As measured, VSi2 (P6222) has a Sommerfeld coefficient of 6.06 mJ/(mol K²) (low-temperature specific heat). VSi2 [I4/mmm] was studied in PBEsol+DMFT, where its electronic specific heat coefficient equals 3.309 mJ/(mol K²). Within PBEsol+DMFT, MoVPt$_{2}$Se$_{8}$ [#10] is found to have an electronic specific heat coefficient of 61.79 mJ/(mol K²). Within PBEsol+DMFT, TaAuPtPd [#119] is found to have an electronic specific heat coefficient of 7.240 mJ/(mol K²). Within PBEsol+DMFT, Hf$_{3}$Ti$_{3}$CoSeS [#174] (+0.8% biaxial strain in the (0001) plane) is found to have an electronic specific heat coefficient of 15.039 mJ/(mol K²).